Simulation summary

Sr2(OH)2ICl in P3m1 by DFT-r2SCAN → unit-cell volume 165.1 Å³, number of atoms in the cell 8
Ba2BrInS3 in No. 40 by r²SCAN+rVV10 → unit-cell volume 875.0 Å³, number of formula units Z 4
Al6LaNdTh in No. 164 by DFT-r2SCAN → unit-cell volume (18 atoms) 393.5 Å³
Ga2MgS3Se in No. 1 by DFT-r2SCAN → unit-cell volume (Z = 1) 161.5 Å³
Ba3MoO6 in No. 12 by DFT-r2SCAN → unit-cell volume 337.4 Å³, number of atoms in the cell 20, volume per atom 16.87 Å³
thallium monoselenide in No. 194 by DFT-PBE → unit-cell volume (Z = 2) 136.6 Å³
4H-Ge in P63/mmc by DFT-PBE → unit-cell volume (8 atoms) 190.8 Å³
Ge4NbRu5 in No. 123 by LAK → unit-cell volume 146.0 Å³, number of atoms in the cell 10
Al4AsNP2 in No. 160 by r²SCAN0 → unit-cell volume (hexagonal axes) 435.5 Å³, number of atoms in the cell 24
CHf2P in No. 194 by DFT-r2SCAN → unit-cell volume 121.4 Å³, number of atoms in the cell 8
Al3As2Sb in No. 8 by PET-OMAD-S (machine-learned potential) → unit-cell volume 597.1 Å³, number of atoms in the cell 24
SSe3SnTa in No. 6 by r²SCAN+D3(BJ) → unit-cell volume 146.8 Å³, number of formula units Z 1
Hf2In3Sc3 in No. 193 by DFT-r2SCAN → unit-cell volume (Z = 2) 373.6 Å³
IrPd in No. 166 by DFT-PBEsol → unit-cell volume (hexagonal axes) 85.31 Å³, number of atoms in the cell 6
HfPbO4 in I41md by PBEsol0 → unit-cell volume 309.5 Å³, number of atoms in the cell 24
BiNbTe4 in No. 11 by r²SCAN+D3(BJ) → unit-cell volume 360.5 Å³, number of formula units Z 2
ordered TeI0.5Br0.5 in No. 12 by HSE06+D3 → unit-cell volume (16 atoms) 554.9 Å³
rock-salt calcia by DFT (LDA) → unit-cell volume (8 atoms) 105.1 Å³
GaPt2RhSc4 in No. 166 by DFT-r2SCAN → unit-cell volume (hexagonal axes, 24 atoms) 426.5 Å³
KMnSb in No. 129 by PBE+U → unit-cell volume 188.8 Å³, number of formula units Z 2
Ca3Ga2Si2 in Immm by DFT-r2SCAN → unit-cell volume 328.9 Å³, number of atoms in the cell 14
CdIn2Te4 in P1 by DFT-r2SCAN → unit-cell volume (14 atoms) 508.4 Å³, volume per atom 36.31 Å³
RbIn3O5 in Pnma by DFT-HSE06 → unit-cell volume 548.6 Å³, number of atoms in the cell 36
AgAl3Ni2 in No. 65 by GAM → unit-cell volume 162.8 Å³, number of formula units Z 2, volume per atom 13.57 Å³